formula, symmetry, method, remark, result
Co₂MoSi, P4/mmm, r2SCAN, -, conventional cell volume 46.04 Å³; number of atoms in the cell 4
CoTcCl6, R-3, r2SCAN+U, -, conventional cell volume (hexagonal axes) 519.4 Å³; number of atoms in the cell 24
HfIrGa, P-62m, PBEsol, -, conventional cell volume (Z = 3) 147.3 Å³
Pd3Al, Pm-3m, MS1, -, conventional cell volume (Z = 1) 57.09 Å³; volume per atom 14.27 Å³
HfGeAs₂, P4/nmm, r2SCAN+rVV10, -, conventional cell volume 149.1 Å³; number of atoms in the cell 8; volume per atom 18.64 Å³
ordered In₀.₅Ga₀.₅Te, P-6m2, PBE+D3(BJ), -, conventional cell volume 258.4 Å³; number of atoms in the cell 8; volume per atom 32.30 Å³
Ba₃SrN₄Cl₂, P1, r2SCAN+D3(BJ)-ATM, -, conventional cell volume 223.8 Å³; number of atoms in the cell 10
InSb, C2/m, PET-MAD-S 1.6 (machine-learned potential), doubtful: it relaxed to a cell whose proportions differ from the given one's by over 8%, conventional cell volume 108.7 Å³; number of atoms in the cell 4; volume per atom 27.18 Å³
Cd2Hg2S2TeSe, Pm, PBE, -, conventional cell volume 238.7 Å³; number of formula units Z 1; volume per atom 29.84 Å³
K₂CaMnCl₆, R-3, r2SCAN+U+rVV10, -, conventional cell volume (hexagonal axes) 796.8 Å³; number of atoms in the cell 30
ordered In₀.₂Al₀.₈N, R-3m, PET-MAD-S 1.6+D3(BJ) (machine-learned potential), -, conventional cell volume (hexagonal axes) 270.4 Å³; number of atoms in the cell 30; volume per atom 9.013 Å³
BaTiP₂S₈, P-3, PBEsol, -, conventional cell volume (12 atoms) 252.9 Å³
RbMoBr₄, P4/mmm, r2SCAN+U+rVV10, -, conventional cell volume (Z = 1) 227.3 Å³
TiAgAl, I4mm, PBE, -, conventional cell volume (Z = 2) 99.47 Å³; volume per atom 16.58 Å³
CuPt-ordered GaP₀.₅As₀.₅, -, SevenNet-0+D3(BJ) (machine-learned potential), -, "conventional cell volume (hexagonal axes, 12 atoms) 257.0 Å³; volume per atom 21.42 Å³"
Ag₂CuSn, Pm, MACE-MPA-0 (machine-learned potential), -, conventional cell volume (8 atoms) 142.7 Å³
TaMoCo₆, P4/mmm, EAM (force field), -, conventional cell volume (8 atoms) 98.12 Å³; volume per atom 12.26 Å³
HfTi₃P₂, I4mm, HSE06, -, conventional cell volume 183.2 Å³; number of formula units Z 2; volume per atom 15.27 Å³
VP₂O₇, P2₁, r2SCAN+U, -, conventional cell volume (Z = 2) 223.6 Å³
Sc₂CI₂, P-3m1, SCAN+rVV10, -, conventional cell volume (5 atoms) 116.4 Å³
Cd₂ZnSe₂Te, P3m1, PET-MAD-S 1.6 (machine-learned potential), -, conventional cell volume (Z = 1) 172.4 Å³
2H-SiC, P63mc, optB88-vdW, -, conventional cell volume (Z = 2) 42.05 Å³
MgY₃C, Pm-3m, AM05, -, conventional cell volume 120.4 Å³; number of atoms in the cell 5
Pd₄AgGa, Cmmm, PBEsol, -, conventional cell volume (Z = 2) 176.9 Å³